{"compound": "trigonal Te(10-10)/monoclinic Bi2O3(010) junction", "method": "r2SCAN+rVV10", "shortest interatomic distance across the interface [Å]": 2.33, "interface dipole [eV]": 0.61}
{"compound": "tetragonal Nb5Si3(110)/cubic BaTe(100) junction, coincidence cell 2", "method": "r2SCAN+rVV10", "shortest interatomic distance across the interface [Å]": 2.85, "interface dipole [eV]": 1.46}